Calculated properties

r2SCAN's bands fitted to HSE06's (with spin-orbit coupling) predicts that MgCd2Te3 in Imm2 (temperature: 600, bands: hse06, carriers: electrons, doping: 19) has a band-gap energy of the bands employed, from HSE06 with spin-orbit coupling (SOC) of 1.84 eV.

r2SCAN's bands fitted to HSE06's (with spin-orbit coupling) gives ZnAlSbTe in R3m a band-gap energy of the bands employed, from HSE06 with spin-orbit coupling (SOC) of 1.91 eV.

r2SCAN's bands fitted to HSE06's (with spin-orbit coupling) gives ordered GeAs1.5P0.5 in Cm (temperature: 900, bands: hse06, carriers: holes, doping: 19) a band-gap energy of the bands employed, from HSE06 with spin-orbit coupling (SOC) of 1.63 eV.

r2SCAN's bands fitted to HSE06's (with spin-orbit coupling) predicts that chalcopyrite MgSiAs2 in I-42d has a band-gap energy of the bands employed, from HSE06 with spin-orbit coupling (SOC) of 1.78 eV.

r2SCAN's bands fitted to HSE06's (with spin-orbit coupling) predicts that CdZn2Te3 in Cc (temperature: 600, bands: hse06, carriers: holes, doping: 19) has a band-gap energy of the bands employed, from HSE06 with spin-orbit coupling (SOC) of 1.64 eV.

r2SCAN's bands fitted to HSE06's (with spin-orbit coupling) predicts that 4H-ZnS in P6_3mc has a band-gap energy of the bands employed, from HSE06 with spin-orbit coupling (SOC) of 3.29 eV.